First-principles data

* MgTiF6 in Fm-3m, No. 225, Cu_Mg, 1 of 8 replaced: r²SCAN substitution energy 6.7 eV
* Zr3Te2 in I4/mmm, No. 139, I_Te, 1 of 10 replaced: BEEF-vdW substitution energy 0.5 eV